{"formula": "B20 nickel monosilicide", "xc": "r2SCAN+rVV10", "unit cell volume (8 atoms) [Å³]": 88.44}
{"formula": "VNbO₄", "sg": "#22", "xc": "PBEsol", "unit cell volume [Å³]": 286.7, "number of formula units Z": 4}
{"formula": "NiZr4N5", "sg": "I4/m", "xc": "PET-OMat-S (machine-learned potential)", "unit cell volume [Å³]": 236.2, "number of formula units Z": 2}
{"formula": "LaCo₄", "sg": "#139", "xc": "r²SCAN", "unit cell volume [Å³]": 159.7, "number of atoms in the cell": 10}
{"formula": "NbIr", "sg": "#10", "xc": "MACE-MPA-0 (machine-learned potential)", "unit cell volume (6 atoms) [Å³]": 97.36, "volume per atom [Å³]": 16.23}
{"formula": "Mn₂Pd", "sg": "#139", "xc": "r²SCAN", "unit cell volume (6 atoms) [Å³]": 89.28, "volume per atom [Å³]": 14.88}
{"formula": "Al8P5As2Sb", "sg": "R3m", "xc": "vdW-DF-C09", "unit cell volume (hexagonal axes, 48 atoms) [Å³]": 1077}
{"formula": "D022 ZrAl3", "sg": "I4/mmm", "xc": "PET-MAD-S 1.6 (machine-learned potential)", "unit cell volume [Å³]": 139.4, "number of formula units Z": 2}
{"formula": "Mg2ZnO3", "sg": "P-3m1", "xc": "PBEsol", "unit cell volume [Å³]": 56.83, "number of atoms in the cell": 6}
{"formula": "MnFe2SiGe", "sg": "Pm", "xc": "r²SCAN", "unit cell volume [Å³]": 266.0, "number of atoms in the cell": 20, "volume per atom [Å³]": 13.30}
{"formula": "nickel digermanide", "sg": "#225", "xc": "LDA", "unit cell volume (Z = 4) [Å³]": 176.6}
{"formula": "Cd₃Hg₃S₅Se", "sg": "#8", "xc": "PET-OMat-S (machine-learned potential)", "unit cell volume [Å³]": 652.4, "number of atoms in the cell": 24, "volume per atom [Å³]": 27.18}